Simulation summary

| Formula | Space group | Method | Result |
|---|---|---|---|
| PdPt2S5Te | Cm | rVV10 | unit cell volume (18 atoms) 372.0 Å³ |
| AuIn | P4/mmm | DFT (r2SCAN) | unit cell volume 41.14 Å³; number of formula units Z 1 |